DFT results

alpha-cristobalite GeO2 (space group P4_12_12) / DFT-PBEsol (remark: doubtful) / c lattice constant: 7.185 angstrom; vs expt.: a = 4.99, c = 7.06 Å (α-cristobalite type)
rhombohedral Ga4Al3P6As (space group R3m), under biaxial strain of -0.5% in the (10-10) plane / DFT-r2SCAN / c lattice constant: 66.22 angstrom / crystal density: 3.586 g/cm^3 / mean NN distance: 2.360 angstrom / shortest As–neighbor distance in the first coordination shell: 2.401 angstrom / d_max from As to its first coordination shell: 2.440 angstrom / perpendicular strain ε_⊥ along the (10-10) normal: 0.297 %
trigonal Pb2SnSSe2 (space group P-3m1), under biaxial strain of +1% in the (10-10) plane / DFT-r2SCAN / c lattice constant: 10.61 angstrom / crystal density: 7.119 g/cm^3 / mean NN distance: 3.006 angstrom / shortest Sn–neighbor distance in the first coordination shell: 3.016 angstrom / d_max from Sn to its first coordination shell: 3.028 angstrom / perpendicular strain ε_⊥ along the (10-10) normal: -0.892 %
orthorhombic ordered CsMg0.5Zn0.5As0.75P0.25 (space group Fmm2) / DFT-PBEsol (remark: doubtful) / c lattice constant: 17.35 angstrom
trigonal RbCu3Se2 (space group P-3m1) / DFT-r2SCAN (remark: doubtful: two programs disagree under PBEsol) / c lattice constant: 6.778 angstrom
Ni2Al3 (space group I4/mmm), -2.4% uniaxial strain along [100] / DFT-r2SCAN / c lattice constant: 14.25 angstrom / crystal density: 5.312 g/cm^3 / mean NN distance: 2.453 angstrom / shortest Al–neighbor distance in the first coordination shell: 2.431 angstrom / d_max from Al to its first coordination shell: 3.006 angstrom / average transverse strain: 1.072 %; vs expt.: unstrained Ni2Al3 (P-3m1): density = 4.9 g/cm³